Compound, Symmetry, Method, Result
SrSi2-type barium disilicide, -, PET-OMat-S (machine-learned potential), cell volume 310.6 Å³; number of formula units Z 4
HfSi3C2Ge2, P3m1, PBEsol, cell volume (Z = 1) 117.4 Å³; volume per atom 14.68 Å³